Calculated properties

Compound & Symmetry & Method & Result \\
\hline
NaLiC12 & P6/mmm, No. 191 & DFT-r2SCAN & unit cell volume 130.8 Å³; number of formula units Z 1 \\
Sc4Se3S & Pm-3m & rev-vdW-DF2 & unit cell volume 156.7 Å³; number of formula units Z 1 \\
La2Ni2I & P-6m2, No. 187 & DFT (LDA) & unit cell volume (5 atoms) 121.7 Å³ \\
KVF4 & Pna21, No. 33 & r2SCAN+U & unit cell volume 721.9 Å³; number of atoms in the cell 48; volume per atom 15.04 Å³ \\
Mg3Zn5Te8 & Cm, No. 8 & DFT-PBE & unit cell volume 1004 Å³; number of formula units Z 2 \\
Ba3V4O13 & C2/c, No. 15 & DFT-r2SCAN & unit cell volume 1350 Å³; number of atoms in the cell 80 \\
RbNaSeO3 & P-3m1, No. 164 & r2SCAN+rVV10 & unit cell volume 195.4 Å³; number of formula units Z 2; volume per atom 16.28 Å³ \\
VWMoSi6 & Fmm2 & MACE-MPA-0 (machine-learned potential) & unit cell volume 479.2 Å³; number of formula units Z 4 \\
ordered Zr0.5Ti0.5SiO4 & Immm, No. 71 & rigid-ion Morse (force field) & unit cell volume 239.7 Å³; number of atoms in the cell 24 \\
Pb3S2Te & Cmcm, No. 63 & r2SCAN+rVV10 & unit cell volume 697.1 Å³; number of formula units Z 4; volume per atom 29.05 Å³ \\
C30H20Cu4N2O16 & P-1 & r2SCAN+rVV10 & unit cell volume (Z = 1) 735.8 Å³ \\
BaSm2ZnO5 & Pnma & DFT-PBEsol & unit cell volume 515.2 Å³; number of formula units Z 4; volume per atom 14.31 Å³ \\
MoRu3Al2 & P4/mmm, No. 123 & DFT-PBEsol & unit cell volume 81.60 Å³; number of atoms in the cell 6 \\
TaNi5 & P2/m & EAM (force field) & unit cell volume 69.39 Å³; number of atoms in the cell 6 \\
Sr3CaSiGeO8 & C2 & DFT-HSE06 & unit cell volume (28 atoms) 422.7 Å³; volume per atom 15.10 Å³ \\
ordered In0.2Ga0.8P0.4As0.6 & R3m, No. 160 & r2SCAN+rVV10+SOC & unit cell volume (hexagonal axes) 677.5 Å³; number of atoms in the cell 30 \\
CuPbSb & P213, No. 198 & DFT-PBEsol & unit cell volume (Z = 4) 277.3 Å³ \\
cubic perovskite barium titanium oxide & - & DFT-HSE06 & unit cell volume 62.90 Å³; number of atoms in the cell 5; volume per atom 12.58 Å³ \\
Ti3Te4 & R-3, No. 148 & PET-OMat-S (machine-learned potential) & unit cell volume (hexagonal axes) 1206 Å³; number of formula units Z 6 \\
Hf2VAu & P4/nmm & DFT-r2SCAN & unit cell volume 742.4 Å³; number of atoms in the cell 40 \\
SrPbCl4 & R-3m, No. 166 & PET-OMAD-S (machine-learned potential) & unit cell volume (hexagonal axes, Z = 3) 496.4 Å³ \\
RbMgMnBr5 & C2/c, No. 15 & r2SCAN+U+rVV10 & unit cell volume (Z = 4) 1012 Å³; volume per atom 31.62 Å³ \\
Hf3In & Pm-3n, No. 223 & PET-OMAD-S (machine-learned potential) & unit cell volume (Z = 2) 168.8 Å³ \\
CsSbN & C2/m & DFT-PBEsol & unit cell volume (12 atoms) 423.8 Å³; volume per atom 35.31 Å³ \\